Simulation summary

crystal	space group	method	result
LaRuRh2B	P4/mmm	revTPSS	cell volume (Z = 1) 76.06 Å³
orthorhombic Ba3Ag4	Immm, no. 71	r2SCAN+rVV10	cell volume 461.0 Å³; number of formula units Z 2
tetragonal IrRhGe4	P4/mmm, no. 123	PET-OMAD-S (machine-learned potential)	cell volume 101.7 Å³; number of atoms in the cell 6
trigonal HgMg2SSe2	P3m1, no. 156	DFT (r2SCAN)	cell volume (6 atoms) 156.6 Å³
trigonal HfTa2C3	P-3m1, no. 164	PET-OMat-S (machine-learned potential)	cell volume (6 atoms) 69.66 Å³; volume per atom 11.61 Å³
tetragonal VZrCN	P4/nmm, no. 129	MACE-MPA-0 (machine-learned potential)	cell volume (8 atoms) 87.72 Å³
tetragonal La2NiSnO6	P4/mmm, no. 123	DFT (r2SCAN)	cell volume (10 atoms) 127.6 Å³; volume per atom 12.76 Å³
cubic LaAgZn2	Fm-3m, no. 225	optB88-vdW	cell volume 327.2 Å³; number of atoms in the cell 16